Calculated properties

According to r2SCAN, HfMn2 (P63/mmc, No. 194) has a states at Fermi level with spin-orbit coupling of 0.49 per eV per atom and a cohesive energy with spin-orbit coupling of 4.36 eV/atom. According to DD-RSH-CAM, Mg2LaTaO6 (R-3, No. 148) has a calculated band gap of 7.13 eV. At the r2SCAN shifted to the HSE06 gap level, TlCoZrS3 (P21/m, No. 11) shows a refractive index at 589 nm (at 24° from a) of 3.03, a refractive index at 589 nm (along b) of 3.45 and a refractive index at 589 nm (at 46° from c) of 3.52. According to r2SCAN, K5Mo4O14F (C2/c, No. 15) has a hole mass (along b) of 13 m_e and a hole mass (at 12° from c) of 14 m_e. At the r2SCAN level, a neutral Co antisite on the Au site (Co_{Au}) in ZrCo4Au (F-43m, No. 216) (24 atoms per supercell) shows a density of states within about 0.4 eV of the Fermi level of 0.983 states/eV per atom, a spin polarisation near the Fermi level of -55.44 %, a net spin moment of the cell of 26.58 μB and a largest spin moment on one atom of 1.930 μB. According to r2SCAN, La2BiO2 (I4/mmm) (-1.6% biaxial strain in the (001) plane) has a density of states within about 0.2 eV of the Fermi level of 0.147 states/eV per atom, an energy relative to the unstrained cell of 5.349 meV/atom and a mean in-plane stress, positive in tension of -2.334 GPa. At the r2SCAN+U, at the ground state's structure level, Cs8K4La4H3F21 (P-1, No. 2) shows an estimated depth of Ce³⁺'s 5d level below the conduction band of 1.04 eV. At the HSE06 + SOC level, holes in SbO(AsO4) (P212121) (remark: The holes are so heavy that they may hop rather than move in bands, which the calculation assumes) shows a Seebeck coefficient at 600 K (doping 1e+18 per cm³) of 793 μV/K, a Seebeck coefficient at 600 K (doping 1e+19 per cm³) of 595 μV/K, a Seebeck coefficient at 600 K (doping 1e+20 per cm³) of 396 μV/K and a Seebeck coefficient at 600 K (doping 1e+21 per cm³) of 192 μV/K. At the r2SCAN level, tantalum(IV) oxide (I41/a, No. 88) shows a rms displacement along one axis at 298 K (Ta) of 0.056 Å and a rms displacement along one axis at 298 K (O) of 0.080 Å. At the r2SCAN+rVV10 level, Ni2PtS6 (C2/m, No. 12) shows an energy above hull of 97 meV/atom, a cohesive energy of 4.18 eV/atom, a density of 5.16 g/cm³ and a formation energy with spin-orbit coupling of -0.359 eV/atom. At the r2SCAN level, a-HfO2 covered by crystalline Mo3TaC4, with 4.5 interfacial O atoms per nm² (remark: a learned potential made the glass) shows a work function of the parted electrode of 5.529 eV. According to r2SCAN, ZrTi2Fe9 (R-3m, No. 166) has a nearest neighbours (Fe–Fe) of 2.39 Å, a nearest neighbours (Ti–Fe) of 2.80 Å and a nearest neighbours (Zr–Fe) of 2.81 Å. At the HSE06 level, Y6OsI10 (0 1 0) (P-1, No. 2) (terminated by I over I and YI, from the bulk band edges) shows a surface electron affinity of 3.67 eV. According to r2SCAN, Sr2CuAgN (P4/mmm, No. 123) has an electrons per atom (filled shells, Cu 3d) of 9.5, a band centre from the Fermi level (filled shells, Cu 3d) of -3.47 eV, an electrons per atom (filled shells, Ag 4d) of 9.9, a band centre from the Fermi level (filled shells, Ag 4d) of -5.37 eV, an electrons per atom (filled shells, N 2p) of 4.7 and a band centre from the Fermi level (filled shells, N 2p) of -3.21 eV. At the r2SCAN+rVV10 shifted to the HSE06 gap level, Rb6ZnS4 (P63mc) shows a refractive index at long wavelengths of 1.90, an electronic permittivity of 3.62, a refractive index at 589 nm of 1.99, a birefringence at long wavelengths of 0.004, a birefringence at 589 nm of 0.007 and a Abbe number of 10. At the r2SCAN+rVV10 level, Sb4O5Cl2 (P21/c, No. 14) shows a shear modulus of 18 GPa and a Young's modulus of 48 GPa. At the PBEsol level, Ba2NiGe (R3m) (remark: doubtful) shows an electrons' mean free path at 300 K of 6.305 nm. At the r2SCAN+rVV10 level, ZnSnGe2Cl8 (P-1, No. 2) shows an electron mass (at 9° from [110]) of 0.40 m_e, an electron mass (at 16° from [1−11]) of 1.8 m_e and an electron mass (at 15° from [1−1−1]) of 3.0 m_e. At the PET-OMAD-S (machine-learned potential) level, MgYAuAg (F-43m, No. 216) shows a shear modulus (Hill average) of 22.94 GPa, a Young's modulus (Hill average) of 62.82 GPa, an elastic constant C11 of 105.9 GPa, an elastic constant C12 of 67.01 GPa, an elastic constant C44 of 25.64 GPa and a Poisson's ratio (Hill average) of 0.369. According to r2SCAN, with independent particles, Fe4Co3Ge (R-3m, No. 166) has a film's extinction coefficient k at 365 nm of 2.88 and a film's refractive index n at 365 nm of 2.05. According to PBEsol, YAgGa (C2/m, No. 12) has a bulk modulus of 87 GPa. According to EAM (force field), Heusler TaCo2Al (under biaxial strain of -2.25% in the (001) plane, other dimensions fixed) has an energy relative to the unstrained cell of 13.01 meV/atom and a mean in-plane stress, positive in tension of -7.277 GPa. At the r2SCAN with HSE06 band edges level, C replacing O (C_{O}) in rubidium dihydrogen phosphite (P21/c, No. 14) (crystallographic site 4e, x/a = 0.33, y/b = 0.13, z/c = 0.76) shows a transition level above valence band (-1/-2) of 6.01 eV and a transition level below conduction band (-1/-2) of 2.08 eV. According to r2SCAN, pyrite platinum dinitride (ε_[001] = -0.75%, uniaxial) has a lowest optical phonon at the zone centre (negative if imaginary) of 180.7 cm⁻¹, a mean electronic relative permittivity of 17.48 and a long-wavelength refractive index (mean over directions) of 4.181.